Simulation summary

DFT (PBEsol) run on NbSn2 (space group Fddd) finished: conventional cell volume (Z = 16) = 1052 Å³
HSEsol run on Ca10Ge16B6O51 (space group Pba2) finished: unit cell volume (Z = 2) = 1841 Å³, volume per atom = 11.09 Å³